Calculated properties

## monoclinic Al4Ga2Ca3 in #12
r2SCAN results
E_hull: 54 meV/atom
crystal binding energy relative to isolated atoms: 3.31 eV per atom
DOS at the Fermi level: 0.30 per eV per atom
unenhanced Sommerfeld coefficient γ: 6.30 mJ/(mol K²)
calculated density: 2.99 g/cc

## hexagonal AlV2B6 in #191
r2SCAN results
E_hull: 27 meV/atom
crystal binding energy relative to isolated atoms: 6.07 eV per atom
DOS at the Fermi level: 0.24 per eV per atom
unenhanced Sommerfeld coefficient γ: 4.95 mJ/(mol K²)
calculated density: 4.47 g/cc